First-principles data

DFT (r2SCAN) gives AlCaF₆Na (P-31c, trigonal) a unit-cell volume (Z = 2) of 227.5 Å³.